* TaSi<sub>3</sub>C<sub>2</sub>Ge<sub>2</sub> (space group Pm, monoclinic): PET-OMat-S (machine-learned potential) conventional cell volume 116.8 Å³, number of atoms in the cell 8